CrVMoO7 (P-1, No. 2), at a temperature of 600 K | r²SCAN+U | constant-volume heat capacity 2.66 MJ/(m³ K)
Rb3Sr2NpO6 (C2/m, No. 12), at a temperature of 600 K | DFT (r2SCAN) | constant-volume heat capacity 2.16 MJ/(m³ K)
yttrium calcium oxoborate (Cm, No. 8), at a temperature of 300 K | DFT (r2SCAN) | constant-volume heat capacity 2.30 MJ/(m³ K)
CaB2O4 (Pbcn), at 300 K | DFT (r2SCAN) | constant-volume heat capacity 2.24 MJ/(m³ K)